DFT results

| Crystal | Space group | Theory | Remark | Absorption threshold for vertical transitions at α = 1 μm⁻¹ [eV] | Calculated excess of the optical onset over the energy gap [eV] | Absorption threshold for vertical transitions at α = 10 μm⁻¹ [eV] | Linear absorption coefficient (direct transitions, 589 nm) [per μm] | Maximum theoretical PV efficiency for a 0.5-micrometer-thick absorber (direct absorption only) [%] |
|---|---|---|---|---|---|---|---|---|
| Cs$_2$Al$_2$Si$_3$O$_{10}$ | Fdd2 | r2SCAN shifted to the HSE06 gap | - | 7.55 | 0.96 | 8.34 | 0.00 | 0.0 |
| Na$_6$Co(SO$_4$)$_4$·4H$_2$O | P-1 | r2SCAN+U shifted to the HSE06 gap | - | 5.81 | 0.70 | 7.04 | 0.00 | 0.0 |
| FeHf$_2$F$_{11}$ | Ibam | r2SCAN+U shifted to the HSE06 gap | - | 5.10 | 0.03 | 5.86 | 0.00 | 0.0 |
| RbNa$_2$SbF$_6$ | R3 | r2SCAN shifted to the HSE06 gap | - | 6.03 | 0.07 | 6.18 | 0.00 | 0.0 |
| La3YO6 | R-3 | r2SCAN shifted to the HSE06 gap | - | 5.70 | 0.32 | 6.19 | 0.00 | 0.0 |
| LiGaOS | Pmc2$_1$ | r2SCAN shifted to the HSE06 gap | - | 4.66 | 0.30 | 5.21 | 0.00 | 0.0 |
| TiGe$_2$F$_8$ | C2/m | r2SCAN+U+rVV10 shifted to the HSE06 gap | - | 3.87 | 0.05 | 4.01 | 0.00 | 0.1 |
| NiF4 | C2/m | r2SCAN+U+rVV10 shifted to the HSE06 gap | - | 5.54 | 0.25 | 5.91 | 0.00 | 0.0 |
| K$_2$CeYSe$_4$ | P2/m | r2SCAN+rVV10 shifted to the HSE06 gap | - | 2.95 | 0.14 | 4.96 | 0.00 | 3.4 |
| Tl2FeP2O6 | C2/m | r2SCAN+U shifted to the HSE06 gap | - | 4.59 | 0.73 | 4.96 | 0.00 | 0.0 |
| C$_4$H$_5$O$_3$F$_3$ | P-1 | r2SCAN+rVV10 shifted to the HSE06 gap | - | 7.01 | 0.21 | 8.15 | 0.00 | 0.0 |
| Cs$_2$LiNd(BO$_3$)$_2$ | Pbcm | r2SCAN shifted to the HSE06 gap | 4f levels left out | 6.82 | 0.48 | 7.29 | 0.00 | 0.0 |
| NaGaNpO5 | C2/c | r2SCAN shifted to the HSE06 gap | - | 4.38 | 0.72 | 4.57 | 0.00 | 0.0 |
| CsKHfO$_3$ | Cmcm | r2SCAN shifted to the HSE06 gap | - | 5.76 | 0.66 | 6.52 | 0.00 | 0.0 |
| RbTlGeOSe$_2$ | C2/m | r2SCAN+rVV10 shifted to the HSE06 gap | - | 2.88 | 0.17 | 3.51 | 0.00 | 6.2 |
| NaGaPaCl$_6$ | P-31c | r2SCAN+rVV10 shifted to the HSE06 gap | - | 4.63 | 1.25 | 5.40 | 0.00 | 0.4 |